Calculated properties

crystal	space group	method	V 3d PDOS at EF (states/eV/V atom)	Fe 3d PDOS at EF (states/eV/Fe atom)	Pd 4d PDOS at EF (states/eV/Pd atom)
V2FePd6	Fmmm	DFT-r2SCAN	0.80	0.54	0.33